Task: estimate the r²SCAN, harmonic, at constant volume result for LuY(BO3)2 (space group R-3).
Answer: harmonic heat capacity at 298 K by r2SCAN 162 J/(mol K)

Task: estimate the r²SCAN, harmonic, at constant volume result for Ti2NiSi2 (space group C2/m).
Answer: harmonic heat capacity at 298 K by r2SCAN 107.0 J/(mol K)

Q: What does r²SCAN+rVV10, harmonic, at constant volume give for KBa2SrPOTe (space group Imm2) (element: Ba)?
A: The harmonic heat capacity at 298 K by r2SCAN is 166.6 J/(mol K).

Task: estimate the r²SCAN, harmonic, at constant volume result for NiSnSb (space group Pmn2_1).
Answer: harmonic heat capacity at 298 K by r2SCAN 71.7 J/(mol K)

Task: estimate the r²SCAN+rVV10, harmonic, at constant volume result for ordered TlSe0.5S0.5 (space group Fmmm).
Answer: harmonic heat capacity at 298 K by r2SCAN 48.2 J/(mol K)

Q: What does r²SCAN, harmonic, at constant volume give for Nb3W (space group Cmme)?
A: The harmonic heat capacity at 298 K by r2SCAN is 94.8 J/(mol K).

Task: estimate the r²SCAN, harmonic, at constant volume result for BaLaScZrO6 (space group C2/m).
Answer: harmonic heat capacity at 298 K by r2SCAN 205 J/(mol K)

Q: What does r²SCAN, harmonic, at constant volume give for ZrTa2N (space group P4/nmm)?
A: The harmonic heat capacity at 298 K by r2SCAN is 87.2 J/(mol K).

Q: What does r²SCAN, harmonic, at constant volume give for ZnMn4N5 (space group I4/m)?
A: The harmonic heat capacity at 298 K by r2SCAN is 202 J/(mol K).

Task: estimate the r²SCAN, harmonic, at constant volume result for Y3Zr2N4 (space group C2/m).
Answer: harmonic heat capacity at 298 K by r2SCAN 187.2 J/(mol K)

Q: What does r²SCAN+rVV10, harmonic, at constant volume give for BiCuTe2 (space group P3m1)?
A: The harmonic heat capacity at 298 K by r2SCAN is 97.6 J/(mol K).

Q: What does r²SCAN+rVV10, harmonic, at constant volume give for Hg3CdTe4 (space group P-43m)?
A: The harmonic heat capacity at 298 K by r2SCAN is 196.0 J/(mol K).

Q: What does r²SCAN+rVV10, harmonic, at constant volume give for zinc-blende InAs (space group F-43m)?
A: The harmonic heat capacity at 298 K by r2SCAN is 47.4 J/(mol K).
Experimentally, it has a heat capacity of 47.8 J/(mol K) (single crystal, 298 K).

Task: estimate the r²SCAN, harmonic, at constant volume result for LiNi4Zn8 (space group I4/mmm).
Answer: harmonic heat capacity at 298 K by r2SCAN 304 J/(mol K)

Q: What does r²SCAN, harmonic, at constant volume give for rocksalt ZnO (space group Fm-3m)?
A: The harmonic heat capacity at 298 K by r2SCAN is 42.6 J/(mol K).
In the lab, ZnO (zincite, P63mc) shows a heat capacity of 40.25 J/(mol K) (298 K).

Task: estimate the r²SCAN, harmonic, at constant volume result for PrNi4As2 (space group P4_2/mnm).
Answer: harmonic heat capacity at 298 K by r2SCAN 165.2 J/(mol K)

Task: estimate the r²SCAN, harmonic, at constant volume result for Ba24HgHf5O36 (space group P-1).
Answer: harmonic heat capacity at 298 K by r2SCAN 1452 J/(mol K)

Task: estimate the r²SCAN, harmonic, at constant volume result for YbGa2 (space group P6_3/mmc).
Answer: harmonic heat capacity at 298 K by r2SCAN 72.3 J/(mol K)

Task: estimate the r²SCAN, harmonic, at constant volume result for full-Heusler Co2FeAl.
Answer: harmonic heat capacity at 298 K by r2SCAN 87.2 J/(mol K)

Task: estimate the r²SCAN, harmonic, at constant volume result for Ni12Al11Si (space group P3).
Answer: harmonic heat capacity at 298 K by r2SCAN 521 J/(mol K)

Task: estimate the r²SCAN, harmonic, at constant volume result for Sr23SiO24 (space group Pm).
Answer: harmonic heat capacity at 298 K by r2SCAN 1066 J/(mol K)

Task: estimate the r²SCAN, harmonic, at constant volume result for Be2SiO4 (space group I-42d).
Answer: harmonic heat capacity at 298 K by r2SCAN 94.5 J/(mol K)
Experimentally, Be2SiO4 (phenakite, R-3) has a heat capacity of 93.5 J/(mol K) (298.15 K).

Q: What does r²SCAN, harmonic, at constant volume give for SmAgO2 (space group R-3m)?
A: The harmonic heat capacity at 298 K by r2SCAN is 84.4 J/(mol K).

Task: estimate the r²SCAN, harmonic, at constant volume result for HgCdSeS (space group R3m).
Answer: harmonic heat capacity at 298 K by r2SCAN 95.2 J/(mol K)

Q: What does r²SCAN+rVV10, harmonic, at constant volume give for SrCaZn3 (space group Cmcm)?
A: The harmonic heat capacity at 298 K by r2SCAN is 121.5 J/(mol K).

Q: What does r²SCAN, harmonic, at constant volume give for CsCl-type RuAl (element: Ru)?
A: The harmonic heat capacity at 298 K by r2SCAN is 44.2 J/(mol K).

Task: estimate the r²SCAN, harmonic, at constant volume result for CaAl2O4 (space group Cmcm).
Answer: harmonic heat capacity at 298 K by r2SCAN 122.5 J/(mol K)
As measured, CaAl2O4 (P21/c) has a heat capacity of 120.8 J/(mol K) (298.15 K).

Task: estimate the r²SCAN, harmonic, at constant volume result for NbGaSi (space group Cmcm).
Answer: harmonic heat capacity at 298 K by r2SCAN 66.6 J/(mol K)

Q: What does r²SCAN, harmonic, at constant volume give for β-ZrSi?
A: The harmonic heat capacity at 298 K by r2SCAN is 43.6 J/(mol K).

Q: What does r²SCAN, harmonic, at constant volume give for Na2BaO (space group I4/mmm)?
A: The harmonic heat capacity at 298 K by r2SCAN is 96.0 J/(mol K).

Task: estimate the r²SCAN, harmonic, at constant volume result for Nb4N5 (space group I4/m).
Answer: harmonic heat capacity at 298 K by r2SCAN 167.4 J/(mol K)

Q: What does r²SCAN+rVV10, harmonic, at constant volume give for In4Te5 (space group P-3m1)?
A: The harmonic heat capacity at 298 K by r2SCAN is 220.5 J/(mol K).